AuSn with Pd substituted for 2 of the 10 Au atoms and Zn for 5 of the 10 Sn atoms
functional: r2SCAN
volume change on formation from the elements: 3.22 %
enthalpy of formation: -0.238 eV/atom
energy relative to competing phases: 0.045 eV/atom